At the r2SCAN+rVV10 level, intermetallic Sc₄MgIn₃ in Pmma shows a volume of the unit cell of 353.6 Å³ and a number of atoms in the cell of 16.